Calculated properties

We ran r²SCAN+rVV10 with HSE06 band edges on the cubic NaBr(100)/orthorhombic CuSbS₂(001) heterojunction and found that its valence band step from CuSbS₂ to NaBr is -1.46 eV and its conduction band step from CuSbS₂ to NaBr is 2.24 eV.
We ran r²SCAN+rVV10 with HSE06 band edges on the rhombohedral GeTe(11-20)/SiC(110) (F-43m) heterojunction and found that its valence band step from SiC to GeTe is 1.28 eV and its conduction band step from SiC to GeTe is -0.238 eV.
We ran r²SCAN+rVV10 with HSE06 band edges on the rhombohedral NaInS₂(10-14)/rhombohedral Bi₂GeTe₄(0001) heterojunction and found that its valence band step from Bi₂GeTe₄ to NaInS₂ is -0.80 eV.
When the tetragonal AgInSe₂(101)/tetragonal AgInS₂(101) heterojunction is calculated with r²SCAN+rVV10 with dielectric-dependent hybrid r²SCAN band edges (remark: not checked against measurements), the valence band step from AgInS₂ to AgInSe₂ is 0.42 eV and the conduction band step from AgInS₂ to AgInSe₂ is -0.30 eV.
When the orthorhombic Tl₂BeF₄(100)/rhombohedral GeSb₂Te₄(0001) heterojunction is calculated with r²SCAN+rVV10 with HSE06 band edges, the valence band step from GeSb₂Te₄ to Tl₂BeF₄ is -2.07 eV and the conduction band step from GeSb₂Te₄ to Tl₂BeF₄ is 2.77 eV.
When the cubic RbH(100)/tetragonal Pb₂ZrTiO₆(110) [perovskite (100)] heterojunction is calculated with r²SCAN+rVV10 with HSE06 band edges, the valence band step from Pb₂ZrTiO₆ to RbH is 0.24 eV.
When the orthorhombic Li₂PdO₂(001)/orthorhombic GeS(100) heterojunction is calculated with r²SCAN+rVV10 with HSE06 band edges, the valence band step from GeS to Li₂PdO₂ is -0.81 eV and the conduction band step from GeS to Li₂PdO₂ is 0.74 eV.
We ran r²SCAN+rVV10 with HSE06 band edges on Fm-3m AgBr(100) on C2221 BaNb2O6(001) and found that its valence band step from BaNb₂O₆ to AgBr is 1.65 eV and its conduction band step from BaNb₂O₆ to AgBr is -0.747 eV.
We ran r²SCAN+rVV10 with HSE06 band edges on the cubic AlP(110)/orthorhombic ZrGeTe₄(010) heterojunction and found that its valence band step from ZrGeTe₄ to AlP is -1.30 eV and its conduction band step from ZrGeTe₄ to AlP is 0.326 eV.
When I4/mcm BaTe2(101) on Pnma LaYO3(110) is calculated with r²SCAN+rVV10 with HSE06 band edges, the valence band step from LaYO₃ to BaTe₂ is 2.09 eV and the conduction band step from LaYO₃ to BaTe₂ is -3.18 eV.
When the cubic BeTe(110)/tetragonal CuAlSe₂(110) heterojunction, coincidence cell 3 is calculated with r²SCAN+rVV10 with dielectric-dependent hybrid r²SCAN band edges (remark: this method missed its lab check), the valence band step from CuAlSe₂ to BeTe is 0.53 eV and the conduction band step from CuAlSe₂ to BeTe is 0.70 eV.
When the cubic HoN(100)/tetragonal Cu₂WS₄(001) heterojunction is calculated with r²SCAN+rVV10 with HSE06 band edges (remark: 4f levels left out), the valence band step from Cu₂WS₄ to HoN is 1.73 eV and the conduction band step from Cu₂WS₄ to HoN is 0.25 eV.
When I-42m Ag2ZnSnS4(001) on Pnma LaScO3(100) is calculated with r²SCAN+rVV10 with HSE06 band edges, the valence band step from LaScO₃ to Ag₂ZnSnS₄ is 1.94 eV and the conduction band step from LaScO₃ to Ag₂ZnSnS₄ is -2.57 eV.
We ran r²SCAN+rVV10 with HSE06 band edges on the cubic CdS(111)A/tetragonal AgYTe₂(101) heterojunction and found that its valence band step from AgYTe₂ to CdS is -1.48 eV and its conduction band step from AgYTe₂ to CdS is -0.80 eV.
We ran r²SCAN+rVV10 with HSE06 band edges on the rhombohedral Th₃N₄(01-15)/hexagonal CdSe(10-10) heterojunction and found that its valence band step from CdSe to Th₃N₄ is 1.09 eV and its conduction band step from CdSe to Th₃N₄ is 1.87 eV.
When the cubic MgSe(100)/cubic PbS(100) heterojunction is calculated with r²SCAN+rVV10 with HSE06 band edges, the valence band step from PbS to MgSe is -0.69 eV.
We ran r²SCAN+rVV10 with HSE06 band edges on Fm-3m LiF(100) on R-3m Bi2Se3(0001) and found that its valence band step from Bi₂Se₃ to LiF is -3.43 eV and its conduction band step from Bi₂Se₃ to LiF is 8.20 eV.
When the rhombohedral KErTe₂(10-14)/tetragonal CuGaSe₂(110) heterojunction is calculated with r²SCAN+rVV10 with HSE06 band edges (remark: 4f levels left out), the valence band step from CuGaSe₂ to KErTe₂ is 0.628 eV and the conduction band step from CuGaSe₂ to KErTe₂ is 0.911 eV.
When I4/mmm Ca2ZnN2(001) on Fm-3m MgS(100) is calculated with r²SCAN+rVV10 with HSE06 band edges, the valence band step from MgS to Ca₂ZnN₂ is 0.0530 eV and the conduction band step from MgS to Ca₂ZnN₂ is -2.18 eV.
When P-4m2 Si3Ge(210) [diamond structure (310)] on P63/mmc SrAgP(10-12) is calculated with r²SCAN+rVV10 with HSE06 band edges, the valence band step from SrAgP to Si₃Ge is -0.45 eV and the conduction band step from SrAgP to Si₃Ge is -0.57 eV.
When the cubic HfO₂(110)/tetragonal CaMoO₄(001) heterojunction is calculated with r²SCAN+rVV10 with HSE06 band edges, the valence band step from CaMoO₄ to HfO₂ is 1.31 eV and the conduction band step from CaMoO₄ to HfO₂ is 1.92 eV.
When the tetragonal Cu₂CdSnS₄(001)/cubic CaF₂(110) heterojunction is calculated with r²SCAN+rVV10 with HSE06 band edges, the valence band step from CaF₂ to Cu₂CdSnS₄ is 4.38 eV and the conduction band step from CaF₂ to Cu₂CdSnS₄ is -4.04 eV.
We ran r²SCAN+rVV10 with HSE06 band edges on F-43m BN(110) on Ia-3 Ho2O3(110) (remark: 4f levels left out) and found that its valence band step from Ho₂O₃ to BN is 1.11 eV and its conduction band step from Ho₂O₃ to BN is 1.36 eV.
We ran r²SCAN+rVV10 with HSE06 band edges on the cubic PbSe(100)/rhombohedral CuCrO₂(1-102) heterojunction and found that its valence band step from CuCrO₂ to PbSe is 1.05 eV and its conduction band step from CuCrO₂ to PbSe is -1.90 eV.
When the rhombohedral MnTiO₃(01-12)/hexagonal GaN(11-20) heterojunction is calculated with r²SCAN+rVV10 with HSE06 band edges, the valence band step from GaN to MnTiO₃ is 0.146 eV and the conduction band step from GaN to MnTiO₃ is 0.302 eV.
When the tetragonal SrS₂(112)/trigonal Ge₃N₄(10-10) heterojunction is calculated with r²SCAN+rVV10 with HSE06 band edges, the valence band step from Ge₃N₄ to SrS₂ is 1.20 eV and the conduction band step from Ge₃N₄ to SrS₂ is -0.25 eV.
We ran r²SCAN+rVV10 with HSE06 band edges on the rhombohedral Ba₃V₂O₈(01-12)/orthorhombic SrZrO₃(001) heterojunction and found that its valence band step from SrZrO₃ to Ba₃V₂O₈ is -0.43 eV and its conduction band step from SrZrO₃ to Ba₃V₂O₈ is -0.39 eV.
When the cubic LaAlO₃(110)/cubic ZrCoBi(110) heterojunction is calculated with r²SCAN+rVV10 with HSE06 band edges, the valence band step from ZrCoBi to LaAlO₃ is -3.23 eV and the conduction band step from ZrCoBi to LaAlO₃ is 0.344 eV.
We ran r²SCAN+rVV10 with HSE06 band edges on the trigonal PtS₂(0001)/trigonal SrSb₂O₆(11-20) heterojunction and found that its valence band step from SrSb₂O₆ to PtS₂ is 2.68 eV and its conduction band step from SrSb₂O₆ to PtS₂ is -0.98 eV.
When the tetragonal CdGeAs₂(110)/tetragonal AgGaSe₂(110) heterojunction is calculated with r²SCAN+rVV10 with HSE06 band edges (remark: not checked against measurements), the valence band step from AgGaSe₂ to CdGeAs₂ is 0.66 eV and the conduction band step from AgGaSe₂ to CdGeAs₂ is -0.27 eV.
We ran r²SCAN+rVV10 with HSE06 band edges on the hexagonal ZnO(0001)A/hexagonal GaS(0001) heterojunction, coincidence cell 2 and found that its valence band step from GaS to ZnO is -1.73 eV and its conduction band step from GaS to ZnO is -1.49 eV.
We ran r²SCAN+rVV10 with HSE06 band edges on the cubic ZnSe(111)A/hexagonal CdBr₂(0001) [4H polytype] heterojunction and found that its valence band step from CdBr₂ to ZnSe is 2.79 eV and its conduction band step from CdBr₂ to ZnSe is 1.24 eV.